Formula & Symmetry & Functional & Result \\
\hline
rhombohedral rubidium gold fluoride RbAuF$_{6}$ & No. 148 & r2SCAN+D3(BJ)-ATM & lowest Γ-point phonon frequency excluding acoustic modes (imaginary reported as negative) 78.89 cm⁻¹; ⟨ε$_{∞}$⟩ 2.489; orientationally averaged refractive index in the long-wavelength limit 1.578; linear birefringence (e-ray index minus o-ray index) 0.029 \\
orthorhombic Hf-Zn compound Hf$_{2}$Zn$_{3}$ & No. 63 & DFT-r2SCAN & net magnetization 0.00 Bohr magnetons per atom \\